orthorhombic Ba₃Ag₂Au (Cmmm, orthorhombic) by DFT-r2SCAN → average QTAIM charge of Ba 1.17 e, average QTAIM charge of Ag -1.07 e, average QTAIM charge of Au -1.35 e
tetragonal Cs₂AgZnF₆ (I4/mmm, tetragonal) by DFT-HSE06 → largest unsigned sphere-projected magnetic moment among silver sites 0.60 μ_B, largest unsigned sphere-projected magnetic moment among fluorine sites 0.11 μ_B
cubic CaSc₆Se₈ (Fm3̄m, cubic) by DFT-r2SCAN → formation energy from the elements -1.92 eV/atom
orthorhombic CuGeO₃, uniaxial strain ∥ [010]: -1.5%, transverse dimensions constant by PBEsol+SOC (remark: not the ground state) → largest atomic spin magnetic moment 0.610 μ_B, largest absolute orbital contribution to an atom's magnetic moment 0.056 μ_B
ZnInHfN3 (Cc) by DFT-r2SCAN → computed min. direct gap 2.36 eV
orthorhombic Mg₂Ag₃Zn (Cmmm, orthorhombic) by DFT-r2SCAN → absorption cross section per particle volume (C_abs/V) for a small sphere immersed in water, 400 to 700 nm 16 μm²/μm³, absorption cross section per particle volume (C_abs/V) for a small sphere immersed in water, 700 to 1350 nm 1.8 μm²/μm³
monoclinic LaY₂C₆ (C2/m, monoclinic) by DFT-r2SCAN → reflectance (λ = 450 nm) 39 %, reflectance (λ = 550 nm) 81 %, reflectance (λ = 633 nm) 89 %, reflectance (λ = 650 nm) 90 %
rhombohedral Na₃PmCl₆ (R3, rhombohedral) by r²SCAN+rVV10 → in-plane electron effective mass m*_ab 3.5 m0, c-axis electron effective mass 11 m0
tetragonal Ti₃IrO (I4/mcm, tetragonal) by DFT-r2SCAN → logarithmic volume derivative of the magnetic moment 17.4, modulus of hydrostatic compression 208 GPa
hexagonal Ta₅N₆(101̄0) deposited on monoclinic Nb₂Se₃(101̄) by r²SCAN+rVV10 → work of separation (WoS) 1.90 J/m^2, shortest interfacial contact distance 2.53 Å, contact potential across the interface -0.84 eV
BaTi6O12 (P-1) by r²SCAN+U → stiffness matrix element C45 20.4 GPa, stiffness matrix element C46 -8.0 GPa, stiffness matrix element C56 8.9 GPa
orthorhombic RuIr₃Cu₂B₃ (Amm2, orthorhombic) by DFT-r2SCAN → bulk modulus B_0 263 GPa
Fe2Rh5Zn (I4/mmm) by DFT-r2SCAN → average QTAIM charge of Fe 0.66 e, average QTAIM charge of Rh -0.37 e, average QTAIM charge of Zn 0.51 e
cubic AmSb (Fm3̄m, cubic) by r²SCAN+rVV10 → bulk modulus B_0 50 GPa
FrKN4 (I41/amd) by DFT-r2SCAN → logarithmic volume derivative of the magnetic moment 0.76, modulus of hydrostatic compression 19.3 GPa
tetragonal ordered Ga₀.₅Al₀.₅P (P4̄m2, tetragonal) by DFT-r2SCAN → asymmetry parameter of the electric field gradient at P 0.93
CdPbSn2Te4 (P2/m), on the lattice of MgPbSn2Te4 by PET-OMAD-S (machine-learned potential) → lowest zone-center optical phonon frequency (negative if imaginary) 23.09 cm-1
tetragonal Y₂ScCu (P4mm, tetragonal) by DFT (LDA) → mean atomic volume 22.7 Å^3/atom
rhombohedral LaAu₄Zn₂Al (R3̄m, rhombohedral) by DFT-r2SCAN → partial DOS of La 5d states at E_F per eV and La atom 0.75, partial DOS of La 4f states at E_F per eV and La atom 0.081, partial DOS of Au 5d states at E_F per eV and Au atom 0.071, partial DOS of Zn 3d states at E_F per eV and Zn atom 0.006, partial DOS of Al 3p states at E_F per eV and Al atom 0.40
Ca2Pd5Zn2Bi (P4/mbm) by DFT-r2SCAN → density of states at the Fermi level with spin-orbit coupling 0.21 per eV per atom
monoclinic Sr₂HgBiP (P2₁/m, monoclinic) by r²SCAN+rVV10 → partial DOS of Sr 4d states at E_F per eV and Sr atom 0.00, partial DOS of Hg 5d states at E_F per eV and Hg atom 0.00, partial DOS of Bi 6s states at E_F per eV and Bi atom 0.00, partial DOS of Bi 6p states at E_F per eV and Bi atom 0.004, partial DOS of P 3p states at E_F per eV and P atom 0.002
tetragonal ordered CdTe₀.₂₅Se₀.₂₅S₀.₅ (I4̄2m, tetragonal), vacant S site by DFT-HSE06 (remark: further charges may be stable) → (0/2+) defect level above the top of the valence band 1.22 eV, (0/2+) defect level below the bottom of the conduction band 0.37 eV
triclinic Ca₂Fe(BO₃)₂ (P1̄, triclinic) by r²SCAN+U → ⟨V_Bader⟩(Ca) 11.6 Å^3, ⟨V_Bader⟩(Fe) 9.3 Å^3, ⟨V_Bader⟩(B) 1.5 Å^3, ⟨V_Bader⟩(O) 13.5 Å^3
monoclinic BaGaAlO₄ (C2, monoclinic) by DFT-r2SCAN → clamped-ion dielectric permittivity ε(∞) 3.03, ionic dielectric constant 8.27, refractive index n 1.74, birefringence 0.032, R (below E_g) 0.073, electronic dipole polarizability 10.4 Å³ per formula unit